Calculated properties

[r²SCAN] CaO (calcium oxide): Ca-projected mean phonon frequency = 240 cm⁻¹, O-projected mean phonon frequency = 349 cm⁻¹
[r²SCAN] CmTiO3Cl in C2/m: total moment μ_tot = 0.00 μB per formula unit